InCuI4 [I-4]
functional: HSE06
unit-cell volume: 518.3 Å³
number of atoms in the cell: 12

anatase TiO2
functional: PBEsol
unit cell volume (Z = 4): 136.2 Å³

WMo3S4Te4 [Pm]
functional: PBE+D3(BJ)
volume of the conventional unit cell: 247.9 Å³
number of atoms in the cell: 12
volume per atom: 20.66 Å³

HfTe2 [P-3m1]
functional: PBEsol
unit cell volume (Z = 1): 85.85 Å³
volume per atom: 28.62 Å³

HfRuTaO7 [Pna21]
functional: r²SCAN+rVV10
unit cell volume (40 atoms): 466.0 Å³

AuPrO3 [R-3c]
functional: SOGGA
remark: doubtful: the cell isn't fully relaxed
cell volume (hexagonal axes, Z = 6): 397.1 Å³
volume per atom: 13.24 Å³

Ta2VO6 [P42/mnm]
functional: r2SCAN
volume of the unit cell: 207.4 Å³
number of formula units Z: 2

C22H12S4 [P-1]
functional: r²SCAN+rVV10+SOC
remark: doubtful: the cell isn't fully relaxed
cell volume (76 atoms): 813.7 Å³

ZnVBr4 [C2/m]
functional: r²SCAN+D3(BJ)
remark: not the ground state
conventional cell volume (Z = 2): 303.3 Å³

potassium graphite (KC8)
functional: PBE
unit cell volume (72 atoms): 922.8 Å³
volume per atom: 12.82 Å³

Pb2HfRuO6 [P4/mmm]
functional: SevenNet-l3i5 (machine-learned potential)
conventional cell volume (Z = 1): 135.5 Å³

Rb4Au3Br [Cmcm]
functional: r2SCAN
cell volume: 1212 Å³
number of formula units Z: 4

MgNa4Ge [P4/nmm]
functional: r2SCAN
volume of the unit cell (12 atoms): 376.9 Å³

UNiAl [P-62m]
functional: r2SCAN
unit cell volume: 158.0 Å³
number of formula units Z: 3

NaKSe [Pnma]
functional: r²SCAN+rVV10
unit cell volume: 328.6 Å³
number of formula units Z: 4
volume per atom: 27.38 Å³

Cu3Se2 [R32]
functional: N12
unit cell volume (hexagonal axes): 246.3 Å³
number of formula units Z: 3
volume per atom: 16.42 Å³

B2 CuZr
functional: CHGNet 0.3.0 (machine-learned potential)
unit-cell volume (2 atoms): 35.17 Å³
volume per atom: 17.58 Å³

Sr2TiPtO6 [Fm-3m]
functional: r2SCAN
cell volume V (40 atoms): 488.3 Å³

In4NPAs2 [I-4]
functional: PET-OMat-S (machine-learned potential)
cell volume: 395.8 Å³
number of formula units Z: 2
volume per atom: 24.73 Å³

Sn2Ge3Se6 [C2]
functional: PBEsol
unit cell volume (22 atoms): 527.7 Å³
volume per atom: 23.99 Å³

CuBaSF [P4/nmm]
functional: HSE06
unit cell volume (8 atoms): 153.6 Å³
volume per atom: 19.20 Å³

CeSH [P63/mmc]
functional: HSE06
volume of the unit cell (Z = 2): 103.4 Å³

InAu2SeS2 [Cc]
functional: PET-OMAD-S (machine-learned potential)
unit cell volume (24 atoms): 538.3 Å³

AuCu2S2 [I4/mmm]
functional: MS0
unit-cell volume (Z = 2): 172.4 Å³

Mg4SiGe [P4/mmm]
functional: PBEsol
volume of the unit cell: 127.5 Å³
number of atoms in the cell: 6

CuEu [P63/mmc]
functional: HSE06
volume of the unit cell (8 atoms): 246.3 Å³

calcite-type FeBO3 [R-3c]
functional: r²SCAN+rVV10
unit cell volume (hexagonal axes): 266.1 Å³
number of formula units Z: 6

AuLaO3 [Pnma]
functional: r2SCAN
unit cell volume (20 atoms): 296.2 Å³

CaCd3F8 [Pm-3m]
functional: HSE06
unit cell volume: 161.4 Å³
number of formula units Z: 1

V5Ru6Ge [P2/m]
functional: r2SCAN
cell volume: 161.0 Å³
number of formula units Z: 1

CdHgSeS [R3m]
functional: r2SCAN
conventional cell volume (hexagonal axes): 328.9 Å³
number of atoms in the cell: 12
volume per atom: 27.41 Å³

ZrCa2Te4 [Cmmm]
functional: r²SCAN+rVV10
conventional cell volume (Z = 2): 477.7 Å³